| Formula | Space group | Method | Result |
|---|---|---|---|
| Ba2CaAlSn2 | Ibam | r²SCAN | electrons per atom (filled shells, Sn 5p) 3.9; band centre from the Fermi level (filled shells, Sn 5p) -2.08 eV |
| EuMn2O3 | #164 | r2SCAN+U | electrons per atom (filled shells, Eu 5d) 1.2; band centre from the Fermi level (filled shells, Eu 5d) -4.77 eV; electrons per atom (filled shells, Eu 4f) 6.8; band centre from the Fermi level (filled shells, Eu 4f) -0.42 eV; electrons per atom (filled shells, Mn 3d) 5.2; band centre from the Fermi level (filled shells, Mn 3d) -4.35 eV |